crystal; symmetry; method; result
β-molybdenum monoboride; Cmcm, orthorhombic; r²SCAN; "unit cell volume 82.40 Å³; number of atoms in the cell 8"
AuAg5Zn6; C2/m; r²SCAN; "unit cell volume 372.6 Å³; number of formula units Z 2"
orthorhombic SrBi2SiO6; Cmc21, orthorhombic; r²SCAN; unit cell volume (40 atoms) 604.4 Å³
WC-type niobium nitride; -; r²SCAN; "conventional cell volume 21.72 Å³; number of formula units Z 1"
hexagonal SrHfAu2Ga2; P-6m2, hexagonal; GGA-PBEsol; unit cell volume (Z = 1) 125.6 Å³
tetragonal Mg2PdIn; P4/mmm, tetragonal; r2SCAN+rVV10; "cell volume V (4 atoms) 73.25 Å³; volume per atom 18.31 Å³"
rhombohedral Na3MnH6; R-3, rhombohedral; PET-OMat-S (machine-learned potential); "cell volume V (hexagonal axes, 30 atoms) 327.8 Å³; volume per atom 10.93 Å³"
CdPbSnS3; Pm; GGA-PBE; "unit cell volume 304.2 Å³; number of formula units Z 2"